{"compound": "TmOI", "space_group": "P4/nmm", "system": "at 300 K", "method": "r²SCAN+rVV10", "median mean free path of heat-carrying phonons [nm]": 13, "median group speed of heat-conducting phonon modes [km/s]": 2.2, "median relaxation time of heat-carrying phonons [ps]": 6.3}
{"compound": "orthorhombic CaAuSn2", "space_group": "Cmcm, orthorhombic", "method": "DFT (r2SCAN)", "Ca 3d projected DOS at the Fermi level (states/eV per Ca atom)": 0.26, "Au 5d projected DOS at the Fermi level (states/eV per Au atom)": 0.075, "Sn 5s projected DOS at the Fermi level (states/eV per Sn atom)": 0.053, "Sn 5p projected DOS at the Fermi level (states/eV per Sn atom)": 0.29}